Sc₆NbO₁₂(0001) slab [#148], terminated by 3 O, with 3 O and 3 Sc beneath; r²SCAN; direction-averaged surface stress (tensile positive): 2.7 N/m
Mg₂CdSeS₂ [#36], missing S atom; r2SCAN+rVV10 with HSE06 band edges (remark: further charges may be stable); PL FWHM (300 K, hole capture, initial charge +1): 0.59 eV
Sr₂MnN₃ [#64]; r²SCAN; vibrational Helmholtz free energy at 50 K: 60 meV/atom; vibrational Helmholtz free energy at 100 K: 57 meV/atom; vibrational Helmholtz free energy at 200 K: 46 meV/atom; vibrational Helmholtz free energy at 298 K: 26 meV/atom; vibrational Helmholtz free energy at 600 K: -73 meV/atom; vibrational Helmholtz free energy at 1000 K: -259 meV/atom
CoPd₇Si₄ [#189]; r²SCAN; formation energy from the elements: -0.58 eV atom⁻¹
CaLa₂YSe₄ [#10]; r2SCAN+rVV10; real dielectric function ε1(633 nm): -0.12; imaginary permittivity ε″ at 633 nm: 3.1
Y [Fmm2]; r²SCAN; magnetization M: 0.00 μ_B/atom
Fe₃Ge [#225], NSP calculation; PBEsol+SOC; density of states N(E) averaged over approximately EF ± 0.2 eV: 3.084 states/eV per atom; energy difference E − E(FM start): 329.5 meV per Fe atom
ScFe₄Ru [#216]; r²SCAN; computed energy band gap: 0.00 eV
GaRuF₆ [#148], 600 K; r²SCAN; lattice contribution to the thermal conductivity: 6.2 W/m-K; κ_lat without phonon-isotope scattering: 6.2 W/m-K; κph with boundary scattering for 100 nm grains: 5.0 W/m-K; phononic thermal diffusivity: 1.9 mm²/s; isochoric heat capacity per unit volume: 3.30 MJ/(m³ K); Cv-weighted anharmonic phonon linewidth as % of frequency: 5.4
CuCdSnO4 [Imma]; r2SCAN+U; mean Bader atomic volume of copper: 10.0 Å3; mean Bader atomic volume of cadmium: 16.7 Å3; mean Bader atomic volume of tin: 10.0 Å3; mean Bader atomic volume of oxygen: 13.2 Å3
Ba₂Cu₃AuSb₄ [#115]; r²SCAN; unscreened Drude plasma energy: 4.35 eV; minimum Drude plasma frequency over polarization directions: 2.31 eV; lowest plasmon energy: 12.16 eV; solar absorptivity of the opaque material: 48 %; VLT (10 nm film): 28 %; spectral width of the hyperbolic regime: 0.13 eV
beta′-Mg₉Si₅; r²SCAN; E_hull: 70 meV/atom; cohesive energy: 2.89 eV atom⁻¹; mass per unit volume: 2.20 g cm⁻³